V3Cu5 (Amm2)
functional: PET-OMat-S (machine-learned potential)
volume of the conventional unit cell (16 atoms): 200.4 Å³

rhombohedral Ga$_4$NiPd$_2$Ca (R$\bar{3}$m)
functional: DFT (r2SCAN)
unit cell volume (hexagonal axes): 408.3 Å³
number of formula units Z: 3

SnSSe (Cc)
functional: MS1
unit cell volume: 385.0 Å³
number of formula units Z: 4

monoclinic C$_7$H$_4$Cl$_2$O (P2$_1$)
functional: vdW-DF3-opt1
volume of the conventional unit cell: 329.0 Å³
number of formula units Z: 2
volume per atom: 11.75 Å³

La6PdNi12Ag4 (Im-3m)
functional: DFT-PBE
unit cell volume: 828.0 Å³
number of formula units Z: 2

triclinic VBiSrO$_5$ (P$\bar{1}$)
functional: DFT (r2SCAN)
unit-cell volume: 254.3 Å³
number of formula units Z: 2

tetragonal BeCd$_4$O$_5$ (P$\bar{4}$2$_1$m)
functional: DFT (r2SCAN)
unit-cell volume: 954.4 Å³
number of formula units Z: 8

triclinic Zn$_3$Mg$_3$S$_5$Se (P1)
functional: DFT-PBEsol
cell volume V: 256.5 Å³
number of formula units Z: 1